Simulation summary

At the r²SCAN level, the (221) surface of TaRu3 (Pm-3m) shows a γ_surf of 2.78 J/m^2.
According to r²SCAN+rVV10, the (210) surface of orthorhombic LiCaAs (No. 62) has a γ_surf of 0.92 J/m^2.
According to r²SCAN, the (100) surface of monoclinic Sc₂Ni₆Ge (No. 12) (spin-restricted) has a γ_surf of 2.01 J/m^2.
Measurements on ZnTe (F-43m) find a surface energy of 0.56 J/m² ((110) face, fracture energy, fracture experiments). According to r²SCAN+SOC, the (100) surface of tetragonal ZnTe (No. 136) (14.8 Å thick film) (remark: doubtful: it includes the strain energy of another functional's geometry) has a γ_surf of 0.19 J/m^2.
At the r²SCAN level, the (100) surface of NiNbO4 (I41md) (remark: may be polar) shows a γ_surf of 1.25 J/m^2.
According to r²SCAN, the (210) surface of Ga3AlN4 (Pmn21) has a γ_surf of 2.00 J/m^2.
According to LDA, the (100) surface of orthorhombic CdHgS₂ (No. 33) (14.3 Å thick film) (remark: doubtful: it includes the strain energy of another functional's geometry) has a γ_surf of 0.44 J/m^2.
According to r²SCAN+rVV10, the (001) surface of triclinic Na₂Ir(OH)₆ (No. 2) (top layer OH, then Na) has a γ_surf of 0.43 J/m^2.
At the r²SCAN level, the (10-11) surface of rhombohedral Ca₂LaAg₂Al₇ (No. 166) (top layer half a plane of La, then Al) shows a γ_surf of 1.08 J/m^2.
According to r²SCAN, the (021) surface of orthorhombic La₂Pd₃Si₅ (No. 72) has a γ_surf of 1.25 J/m^2.
At the r²SCAN level, the (100) surface of monoclinic InGa₂P₃ (No. 5) (11.8 Å thick film) shows a γ_surf of 0.81 J/m^2.
According to r²SCAN, the (100) surface of orthorhombic KNaB₂Te₂O₁₀ (No. 33) (remark: may be polar) has a γ_surf of 0.96 J/m^2.
At the r²SCAN+rVV10 level, the (011) surface of monoclinic CsGeTe₂ (No. 14) shows a γ_surf of 0.22 J/m^2.
At the r²SCAN level, the (10-12) surface of hexagonal WCo₃ (No. 187) shows a γ_surf of 2.23 J/m^2.
At the PET-OMat-S (machine-learned potential) level, the (101) surface of tetragonal Sc₄TiIn₅ (No. 123) (9.3 Å thick film) shows a γ_surf of 1.14 J/m^2.
At the r²SCAN level, the (110) surface of monoclinic Ti₅VC₃ (No. 12) (top layer Ti, then Ti and 2 C) shows a γ_surf of 2.76 J/m^2.
Measurements on InP (F-43m) find a surface energy of 0.86 J/m² ((110) face, fracture surface energy). According to r²SCAN, the (210) surface of rock-salt InP (Fm-3m) has a γ_surf of 0.58 J/m^2.
According to r²SCAN, the (0001) surface of D019 Fe3Sn (P63/mmc) (ending in Fe3Sn over Fe3Sn) has a γ_surf of 1.51 J/m^2.
According to r²SCAN, the (101) surface of tetragonal Ba₂HfTiO₆ (No. 99) has a γ_surf of 1.34 J/m^2.
At the r²SCAN level, the (001) surface of Sr2Au3InGe4 (P-4m2) (ending in half a plane of AuIn over Ge) shows a γ_surf of 1.07 J/m^2.
According to r²SCAN+rVV10, the (101) surface of monoclinic Ag₂In₂SeS₃ (No. 5) has a γ_surf of 0.57 J/m^2.
According to r²SCAN, the (111) surface of spinel CoCr₂O₄ (No. 227) has a γ_surf of 1.91 J/m^2.
At the LDA level, the (110) surface of monoclinic Nb₅V (No. 12) (9.2 Å thick film) (remark: doubtful: it includes the strain energy of another functional's geometry) shows a γ_surf of 2.83 J/m^2.
According to r²SCAN, the (131) surface of orthorhombic LaPd₃Pt₂ (No. 65) has a γ_surf of 1.51 J/m^2.
At the r²SCAN level, the (01-13) surface of trigonal Sc₃Ru₄Zn₅ (No. 164) shows a γ_surf of 1.60 J/m^2.
At the AM05 level, the (100) surface of ScGeTe (P4/nmm) (13.4 Å film) (remark: doubtful: it includes the strain energy of another functional's geometry) shows a γ_surf of 1.05 J/m^2.
At the r²SCAN+rVV10 level, the (201) surface of cubic BiRhTe (No. 198) shows a γ_surf of 1.22 J/m^2.
At the BEEF-vdW level, the (010) surface of Pt5Cu (Cmmm) (17.4 Å film) shows a γ_surf of 1.75 J/m^2.
At the r²SCAN level, the (021) surface of orthorhombic RbBiZnTe₃ (No. 63) shows a γ_surf of 0.23 J/m^2.
According to GAM, the (110) surface of Ag2HgGeSe2Te2 (Fmm2) (15.3 Å film) (remark: doubtful: it includes the strain energy of another functional's geometry) has a γ_surf of 0.17 J/m^2.
According to r²SCAN, the (10-11) surface of trigonal Ca₂H₃Cl (No. 164) (remark: may be polar) has a γ_surf of 0.76 J/m^2.
According to r²SCAN+rVV10, the (11-20) surface of rhombohedral Bi₂Sb₂Te₃Se₃ (No. 160) has a γ_surf of 0.51 J/m^2.